PET-OMat-S (machine-learned potential) predicts that PbGeSi [C2/m, No. 12] has a unit cell volume of 334.8 Å³, a number of formula units Z of 4 and a volume per atom of 27.90 Å³. LDA predicts that Ru3Ta [Pm-3m, No. 221] has a unit-cell volume (4 atoms) of 55.99 Å³ and a volume per atom of 14.00 Å³. EAM (force field) gives Mo3W4 [I4/mmm, No. 139] a volume of the unit cell (14 atoms) of 222.5 Å³. HISS gives AlPtCoTi [F222, No. 22] a volume of the unit cell of 214.1 Å³ and a number of atoms in the cell of 16.